Computed values

Formula  Symmetry  System  Method  Remark  Result  measured
Mn2NiAuAs2  P-4m2  -  r2SCAN  -  largest atom-resolved magnetic moment 4.03 μB; spontaneous magnetization 1.02 T; magnitude of the spin polarization at the Fermi level 87 %; E(lowest non-FM order) − E(FM) 58.4 meV per magnetic atom  -
rhombohedral La3SbO4(OH)  R3m  -  HSE06  -  calculated smallest direct gap 1.88 eV  -
monoclinic arsenic trioxide  Pc  -  r²SCAN+D4  -  magnetic moment per atom 0.0 Bohr magnetons per atom  -
cubic Nb2Cd3Sb4  P-43m  -  PBEsol  -  atomic volume 28 Å3/atom  -
trigonal AlBAs2  P3m1  -  HSEsol  -  calculated minimum vertical band gap 1.118 eV  -
tetragonal Zr2CN  P4/mmm  -  LDA  -  density of states N(E) averaged over approximately EF ± 0.2 eV 0.248 states/eV per atom; average Fermi velocity 8.046 10⁵ m/s; shear modulus (VRH average) 189.0 GPa; Hill-averaged Young's modulus 458.5 GPa; elastic modulus C11 508.6 GPa; elastic modulus C12 177.3 GPa  -
CsScRh5As2  P4/mmm  -  PBE  -  ρ_calc 7.61 g cm⁻³; energy above the lowest-energy combination of other phases 66 meV/atom; energy of cohesion 4.92 eV atom⁻¹; N(EF) 0.65 per eV per atom  -
tetragonal LuCoGa5  P4/mmm  -  PBE  -  ρ_calc 8.15 g cm⁻³; energy above the lowest-energy combination of other phases -16 meV/atom; energy of cohesion 3.62 eV atom⁻¹; N(EF) 0.31 per eV per atom  -
Zr2TcOs  Fm-3m  -  r2SCAN  -  resistivity ρ at 300 K 5 μΩ·cm  -
cubic GaRhCl6  P4_332  -  r2SCAN  -  magnetic moment per atom 0.0 Bohr magnetons per atom  -
FeVS2Te2  Cm  sheet, 1 layer  PBE+D3(BJ)  -  cleavage energy Ecl 0.7 J/m^2  -
hexagonal Dy3CuSnSe7  P6_3  -  r2SCAN  -  atomic volume 24 Å3/atom  -
monoclinic calcium metavanadate  C2/m  -  r2SCAN  -  ρ_calc 3.10 g cm⁻³; energy above the lowest-energy combination of other phases -12 meV/atom; energy of cohesion 5.98 eV atom⁻¹  -
RhCd  Pm-3m  -  PBEsol, at 300 K with vibrations  -  atomic volume at room temperature with phonon contributions (PBEsol) 16.12 Å3/atom  -
monoclinic lead selenite  Cc  -  PBE  -  ρ_calc 6.12 g cm⁻³; energy of cohesion 4.01 eV atom⁻¹  PbSeO3 (monoclinic, P21/m): density 7 g/cm³ (298 K)
zinc-blende cadmium sulfide  F-43m  -  HSE06  -  calculated bandgap 2.2 eV  band gap 2.4 eV (sphalerite)
orthorhombic Cs2NiSb2  Cmcm  -  DD-r²SCANH with spin-orbit coupling  -  calculated bandgap 1.4 eV  -
monoclinic Li3AlSe3  Cm  -  HSE06  -  calculated smallest direct gap 3.28 eV; ρ_calc 3.15 g cm⁻³; energy above the lowest-energy combination of other phases 37 meV/atom  -
Hf9VIr3Si  P63/mmc  -  r2SCAN  -  ρ_calc 14.11 g cm⁻³; energy of cohesion 6.87 eV atom⁻¹; N(EF) 0.701 per eV per atom  -
8H-SiC  P63mc  +2% biaxial strain in the (0001) plane  PBEsol  -  static dielectric constant κ 11  unstrained SiC (6H, P63mc): static permittivity 9.7
cubic perovskite KUO3  -  -  HSE06  -  magnetic moment per atom 0.0 Bohr magnetons per atom  -
orthorhombic ordered Hg0.5Zn0.5S  Pmc2_1  -  r²SCAN+rVV10  -  hole effective mass in the heaviest direction 1.57 m_e; splitting between the top two valence bands at the VBM 0.13 eV; smallest splitting between the lowest and next conduction bands near the conduction band minimum 1.17 eV; minimum splitting between the top two valence bands near the VBM 0.04 eV; average effective mass of the heavier carrier 0.67 m_e  -
trigonal ordered GaSe0.5S0.5  P3m1  two-dimensional (2D) nanosheet, 1 layer  PET-MAD-S 1.6+D3(BJ) (machine-learned potential)  -  cleavage energy Ecl 0.3 J/m^2  -
trigonal Li2PdF6  P-31m  -  r²SCAN+rVV10  -  ρ_calc 4.32 g cm⁻³; energy above the lowest-energy combination of other phases 14 meV/atom; energy of cohesion 3.75 eV atom⁻¹  Li2PdF6 (Na2SnF6 type, P42/mnm): density 4 g/cm³ (pycnometry)
orthorhombic HfFe2Si2  Pbcm  no spin  PBE  -  atomic volume 13 Å3/atom  -
orthorhombic AgAuS  Fddd  -  r2SCAN  -  ρ_calc 8.84 g cm⁻³; energy above the lowest-energy combination of other phases 23 meV/atom; energy of cohesion 3.19 eV atom⁻¹  AgAuS (petrovskaite): density 9.44 g/cm³ (X-ray density)
tetragonal NbMn2Co4Si  P4/mmm  transition: Curie  PBE linear response, Monte Carlo  -  Curie temperature from linear-response exchange parameters 907 K  -
tin  -  thin film exposing the (001) face, about 9 Å thick, with Si for the outermost Sn  r2SCAN  doubtful  work function φ 4.2 eV  -
trigonal InGe4SeBr2  P-3m1  -  r²SCAN+rVV10  -  atomic volume 27 Å3/atom  -
trigonal Cr2CCl2  P-3m1  -  HSE06+D3  -  formation energy -0.8 eV atom⁻¹  -
tetragonal K8Pb  I4/mmm  -  r2SCAN  -  formation energy 0.0 eV atom⁻¹  -
LaTcSi3  I4mm  -  PBEsol, at 300 K with vibrations  -  atomic volume at room temperature with phonon contributions (PBEsol) 18.35 Å3/atom  -